1. monoclinic InGa5N6 (space group Cm, #8): DFT (PBEsol) unit-cell volume 287.9 Å³, number of atoms in the cell 24
2. trigonal Ca3Mg6Sb2NAs3 (space group P31m, #157): DFT (PBEsol) unit-cell volume 355.9 Å³, number of atoms in the cell 15
3. cubic LiIn2AlCl6 (space group Fm-3m, #225): DFT-LDA unit-cell volume (40 atoms) 846.5 Å³, volume per atom 21.16 Å³
4. ZrIn4 (space group Cmmm): r2SCAN meta-GGA unit-cell volume (20 atoms) 465.2 Å³